## Se2S in C2, temperature: 900, bands: hse06, carriers: electrons, doping: 19
strained cells' levels (r²SCAN, without spin-orbit coupling) results
electron deformation potential: 3.6 eV